First-principles data

According to r2SCAN+rVV10, a-Se$_{0.29}$Ge$_{0.27}$As$_{0.24}$Te$_{0.2}$ (remark: a learned potential made the glass) has a density of 4.839 g cm⁻³, a Young's modulus of elasticity of 23.947 GPa, a mean coordination number (MCN) of 2.790, an avg. bond length of 2.501 Å and a formation energy relative to the pure elements of -0.033 eV per atom.
At the r2SCAN level, BaO7Te2Zn [Ama2, orthorhombic] shows a density of 6.03 g cm⁻³, an energy relative to the most stable decomposition products of -16 meV/atom and a cohesive energy (E$_{coh}$) of 4.24 eV per atom.